Computed values

| Compound | Symmetry | Case | Method | Result |
|---|---|---|---|---|
| In₅NaS₈(0001) surface | R-3m | - | r2SCAN+rVV10 | surface energy 0.40 J m⁻² |
| Ir₃BiBa₂O₁₂(001) surface | C2/m | O-terminated, with Ir beneath | DFT-r2SCAN | work function Φ 5.19 eV |
| PtSr₂K₃O₆ | C2/m | - | DFT-r2SCAN | separation of the two highest valence bands in the VBM spin channel 0.02 eV |
| FeZnCu₄Ge₂S₈ | Amm2 | - | DFT-r2SCAN | Zn quadrupolar coupling magnitude 6.76 MHz; highest Zn NQR frequency 2.03 MHz; principal component of the electric field gradient at the iron site -10.9 ×10²¹ V/m²; EFG asymmetry parameter η at the Fe site 0.02 |
| In₂HgCu₂S₅ | Cm | - | DFT-r2SCAN | magnetic moment per atom 0.00 μB per atom |
| Al₆CoWTa | P2 | - | DFT-r2SCAN | ΔHf -0.12 eV/atom |
| Y₄C₇ | P2₁/c | missing C atom (v_C), Wyckoff 4e, x = 0.21, y = 0.12, z = 0.95 | DD-RSH-CAM | (3+/2+) defect level above the top of the valence band 0.25 eV; (3+/2+) defect level below the bottom of the conduction band 0.87 eV |
| calcium(111) (Fm-3m) deposited on boron nitride (0001) (P6₃/mmc) | - | - | r2SCAN+rVV10 | closest atomic contact across the interface 3.89 Å; interface dipole potential step ΔV 0.79 eV |
| AlGaZnHf | Pmmm | - | PBEsol + spin-orbit coupling | ρ(300 K) 7.4 μΩ-cm |
| SnZnAg₂Te₃S | Cm | - | HSE06 + spin-orbit coupling | Seebeck coefficient at zero doping and T = 300 K -294 μV K⁻¹; Seebeck coefficient at zero doping and T = 600 K -172 μV K⁻¹; Seebeck coefficient at zero doping and T = 900 K -115 μV K⁻¹ |
| Cu₅Pd₆Mn | Cmmm | - | DFT-r2SCAN | density of states at the Fermi level 0.25 per eV per atom |
| TaFeSr₂O₆ | P2₁/c | - | r2SCAN+U | electron effective mass m* 3.50 m₀ |
| Zn₅Pr₆ | I4/mmm | - | DFT-r2SCAN | bulk modulus B0 49 GPa |
| KAgLa2Cd2F12 | P-6 | - | DFT-HSE06 | atomic volume 14.1 Å³ per atom |
| Y₆SiAs₂S₃ | C2/m | - | DFT-r2SCAN | small-sphere absorption in water over the 400–700 nm range 14 μm²/μm³; small-sphere absorption in water over the 700–1350 nm range 17 μm²/μm³ |
| Ir₂USi₂ | I4/mmm | - | DFT-r2SCAN | Re(ε) at 633 nm 6.9; dielectric loss factor ε″ at 633 nm wavelength 21 |